Simulation summary

Q: What does DFT (r2SCAN) give for BaInSi (Imma)?
A: The bare plasma frequency ωpl is 3.73 eV, the vF,rms is 6.71 ×10⁵ m/s, the electrical resistivity times electron MFP is 24.5 ×10⁻¹⁶ Ω m², the smallest intraband plasma frequency is 2.66 eV, the maximum Drude plasma frequency is 5.15 eV and the product of resistivity and electron mean free path along the most favourable axis is 13.1 ×10⁻¹⁶ Ω m².